Computed values

- Sr2PbSi2 in Cmmm: r2SCAN unit cell volume (Z = 2) 279.6 Å³
- tetragonal La2Ir3ZnAs4 in P-4m2: r2SCAN unit cell volume (10 atoms) 190.6 Å³
- orthorhombic Mg7SSe6 in Imm2: MACE-MPA-0 (machine-learned potential) unit cell volume (28 atoms) 744.0 Å³
- monoclinic Ba2Pb3O8 in C2/m: r2SCAN volume of the unit cell (Z = 2) 461.8 Å³